First-principles data

We ran r2SCAN on the (210) surface of allabogdanite (Fe2P) (Pnma) and found that its H adsorption energy (r2SCAN) is -0.634 eV.